First-principles data

formula	space group	case	experiment	functional	remark	result
Ca₃Ag₂AsP₃	Cm, no. 8	-	-	DFT (r2SCAN)	-	ΔHf -0.8 eV/atom
CrZr₆I₁₂	R3̄, no. 148	-	-	r2SCAN+rVV10	-	Zr quadrupolar coupling constant CQ (absolute value) 13.9 MHz; highest nuclear quadrupole resonance frequency of zirconium 3.74 MHz
Na₂In₂Se₃S	C2, no. 5	-	-	r2SCAN+rVV10	-	conduction-band density-of-states effective mass 0.25 m_e; Nc at 300 K 3.1e+18 cm^-3; energy separation between the two lowest conduction bands 1.56 eV; hole effective mass mh* 0.79 m_e; density-of-states mass md* for holes 0.83 m_e; 300 K effective density of valence-band states NV 1.9e+19 cm^-3
Na2Cu2PuTe4	C2/m	-	-	r2SCAN+rVV10	-	Cu 3d electron count per atom (filled states) 9.8; copper 3d band centre (filled states only, Fermi level at zero) -2.38 eV; Pu 6d electron count per atom (filled states) 2.5; Pu 5f electron count per atom (filled states) 5.3; plutonium 5f band centre (filled states only, Fermi level at zero) -1.23 eV; Te 5s electron count per atom (filled states) 1.7
zircon-type ZrSiO₄	-	substitutional yttrium impurity at the zirconium site paired with a substitutional nitrogen impurity at the oxygen site	-	hybrid DFT (HSE06)	shallow levels aren't counted	lowest stable charge state -2 e
HfSnO₄	P2/c, no. 13	-	-	hybrid DFT (HSE06)	-	theoretical band gap Eg 5.2 eV
Sr₂PbC₃O₉	C2, no. 5	-	-	DFT (r2SCAN)	-	density 4.386 g/cm^3; ⟨dNN⟩ 1.532 angstrom; unit-cell edge length a 12.78 angstrom; unit cell dimension b 5.233 angstrom; c-axis lattice parameter 6.625 angstrom; lattice angle β of the conventional cell 106.0 degrees
CaAg₂ZrF₈ (112)	I4̄, no. 82	top layer 3 F, then CaAg₂ZrF, from the bulk band edges	-	hybrid DFT (HSE06)	-	surface electron affinity (EA) 3.6 eV
orthorhombic perovskite barium titanium oxide	-	+1.5% shear deformation between [010] and [001]	-	rigid-ion Morse (force field)	doubtful	energy relative to the unstrained structure 0.435 meV per atom; τ_shear 0.726 GPa
Hf₄Sb₂AsP	P3̄m1, no. 164	-	-	DFT (r2SCAN)	-	volume per atom 21 Å3/atom
In₄As₃P	Pmm2, no. 25	substitutional carbon impurity at the phosphorus site	-	hybrid DFT (HSE06)	-	acceptor ionization energy (0/-1) 0.02 eV; trap depth Ec − Et (0/-1) 0.62 eV
C28H32NiP2S2	P-1	-	-	r2SCAN+rVV10	-	shortest C–H distance 1.08 angstrom; smallest carbon–carbon separation d_min 1.39 angstrom; shortest C–S distance 1.76 angstrom; shortest C–P distance 1.82 angstrom; shortest Ni–S distance 2.18 angstrom
AgMgSnSe4	Imma	-	-	r2SCAN+rVV10	-	bulk modulus K 46 GPa
PaGeTe	I4/mmm, no. 139	-	-	r2SCAN+rVV10	the magnetic order is undecided	net spin moment 0.1 μ_B/atom
Ge₄SSeTe₂	R3̄m, no. 166	-	-	DFT (PBEsol)	-	min. optical phonon freq. at Γ (imag. as negative) -94.80 cm^-1
Ca2Mo3As3	P-6m2	-	-	DFT (r2SCAN)	-	G-modulus 35.5 GPa; Young's modulus 92.6 GPa; ν 0.30; density 5.87 g/cm^3; hydrostatic bulk modulus 75.9 GPa; universal anisotropy index A^U 1.9
Ir₃Ta/a-HfSiO₄	-	-	-	r2SCAN with HSE06 band edges	a learned potential made the glass; doubtful	Schottky barrier to the valence band 4.03 eV
rock salt zinc(II) oxide	-	-0.5% uniaxial deformation along [111]	unstrained ZnO (P63mc): band gap 3.3 eV (298 K)	vdW-DF-cx	-	theoretical lowest direct bandgap 2.259 eV
Mn₂FeGaO₆	P1, no. 1	temperature: 600 K	-	r2SCAN+U	-	frequency ω at which the normalized cumulative κL reaches 50% 88 cm^-1; frequency ω at which the normalized cumulative κL reaches 90% 252 cm^-1
Hf₃O₃N₂	Cmcm, no. 63	native nitrogen interstitial, defect formation energy minimized over growth conditions	-	r2SCAN with HSE06 band edges	further charges may be stable	energy of formation for net charge +3 with the electron chemical potential at the VBM -0.15 eV; energy of formation for net charge +2 with the electron chemical potential at the VBM 1.06 eV; energy of formation for net charge +1 with the electron chemical potential at the VBM 2.11 eV; energy of formation for net charge 0 with the electron chemical potential at the VBM 3.63 eV; energy of formation for net charge -1 with the electron chemical potential at the VBM 5.58 eV
glassy Pb₀.₄Te₀.₆O₁.₆	-	-	-	r2SCAN+rVV10	a learned potential made the glass	mean Z*_O -2.23 e; mean Z*_Pb 3.21 e; mean Z*_Te 3.80 e
Ba2WO3F4	Cc	S on F's site, site 4a at 0.46 0.17 0.19, in the growth that favours it most	-	r2SCAN with HSE06 band edges	further charges may be stable	energy of formation for net charge +3 with the electron chemical potential at the VBM -5.42 eV; energy of formation for net charge 0 with the electron chemical potential at the VBM 2.43 eV; energy of formation for net charge -1 with the electron chemical potential at the VBM 5.63 eV
SiH₂Cl₆	C2/c, no. 15	-	-	r2SCAN+rVV10	-	ΔHf -1.1 eV/atom
TlCa₂AcTe₄	P2/m, no. 10	-	-	r2SCAN+rVV10	-	conduction-band density-of-states effective mass 0.76 m_e; Nc at 300 K 1.7e+19 cm^-3; energy separation between the two lowest conduction bands 1.67 eV; hole effective mass mh* 0.69 m_e; density-of-states mass md* for holes 1.4 m_e; 300 K effective density of valence-band states NV 3.9e+19 cm^-3